Calculations on O 1s in dicalcium cuprate (Immm, No. 71) (reference: IrO2, in space group 136) with r²SCAN yield an EB measured from E_VBM of 528.82 eV, a core-level binding energy shift of -1.18 eV, a core-level shift excluding final-state screening of -2.29 eV and a screening contribution to ΔEB of 1.11 eV.
Calculations on Y 3d in Ba₃O₉Y₄ (R32, No. 155) (reference: yttrium, in space group 194) with r²SCAN yield an EB measured from E_VBM of 154.34 eV, a core-level binding energy shift of -1.46 eV, a core-level shift excluding final-state screening of -3.79 eV and a screening contribution to ΔEB of 2.33 eV.
With r²SCAN, we obtain for As 3d in AlAsSZn (R3m, No. 160) (reference: arsenic, in space group 166) an EB measured from E_VBM of 39.79 eV, a core-level binding energy shift of -1.91 eV, a core-level shift excluding final-state screening of -2.61 eV and a screening contribution to ΔEB of 0.70 eV.
With HSE06, we obtain for the Se 3d5/2 core level of tetradymite-type Sb2Te2Se (R-3m) an EB measured from E_VBM of 53.01 eV.
Calculations on Cu 2p in wurtzite-stannite CZTS (reference: copper, in space group 225) with r²SCAN yield an EB measured from E_VBM of 932.31 eV, a core-level binding energy shift of -0.39 eV, a core-level shift excluding final-state screening of -1.30 eV and a screening contribution to ΔEB of 0.92 eV.
Calculations on Sc 2p3/2 in ordered Sc₀.₂₅Al₀.₇₅N (Cm, No. 8) with HSE06 yield an EB measured from E_VBM of 396.51 eV.
With r²SCAN, we obtain for As 3d in ZrCuSiAs-type AsLaOZn (reference: arsenic, in space group 166) an EB measured from E_VBM of 40.16 eV, a core-level binding energy shift of -1.54 eV, a core-level shift excluding final-state screening of -1.85 eV and a screening contribution to ΔEB of 0.31 eV.
Calculations on the S 2p3/2 core level of Ag2ZnSnS4 (I-42m) with HSE06 yield an EB measured from E_VBM of 160.84 eV.
Calculations on the O 1s core level of LaY7O12 (I212121) (reference: IrO2, in space group 136) with r²SCAN yield an EB measured from E_VBM of 527.54 eV, a core-level binding energy shift of -2.46 eV, a core-level shift excluding final-state screening of -4.08 eV and a screening contribution to ΔEB of 1.63 eV.
With r²SCAN, we obtain for Cu 2p in 3R-copper indium oxide (reference: copper, in space group 225) an EB measured from E_VBM of 932.12 eV, a core-level binding energy shift of -0.58 eV, a core-level shift excluding final-state screening of -1.75 eV and a screening contribution to ΔEB of 1.17 eV.
With HSE06, we obtain for the Sr 3d5/2 core level of Sr6Se5S (C2/m) an EB measured from E_VBM of 131.11 eV.
With HSE06, we obtain for B 1s in α-rhombohedral boron an EB measured from E_VBM of 187.55 eV.
With HSE06, we obtain for Hf 4f7/2 in B₆HfO₁₈Sr₇ (R3̄, No. 148) an EB measured from E_VBM of 14.21 eV.